tetragonal HfZrGe (space group No. 129) by BEEF-vdW → cell volume V (6 atoms) 120.8 Å³
tetragonal HfAg (space group No. 129) by MACE-MPA-0 (machine-learned potential) → cell volume V (Z = 2) 77.56 Å³
TiMoPtAl (space group Pmmm) by SevenNet-0 (machine-learned potential) → cell volume V 60.60 Å³, number of atoms in the cell 4
tetragonal CoPtSi4 (space group No. 123) by DFT-LDA → unit cell volume (Z = 1) 82.86 Å³
double perovskite Ca2TiSiO6 by DFT (PBEsol) → unit-cell volume (Z = 4) 405.5 Å³
Cs2TlInF6 (space group Fm-3m) by HSE06 hybrid DFT → unit cell volume (40 atoms) 873.2 Å³
trigonal NaZnCrCl6 (space group No. 163) by r²SCAN+U → unit cell volume (18 atoms) 409.0 Å³
orthorhombic Sc2GaAl3 (space group No. 69) by r2SCAN meta-GGA → unit cell volume 862.1 Å³, number of formula units Z 8